Computed values

Cl3 Sc3 Si1 in No. 214 (start: r²SCAN) was studied in G₀W₀@r²SCAN, where its τe at 2 eV (G₀W₀) equals 2.8 fs, its G0W0 electron inelastic scattering length at 2 eV equals 0.2 nm, its quasihole lifetime at 2 eV from one-shot GW equals 5.1 fs, its hot-hole inelastic mean free path λh at 2 eV from one-shot GW equals 0.5 nm and its G0W0 electron inelastic scattering length at 5 eV equals 0.3 nm.